* LaNiPtAl2 (P4/nmm): r²SCAN permittivity at 633 nm (ε1) -7.4, permittivity at 633 nm (ε2) 16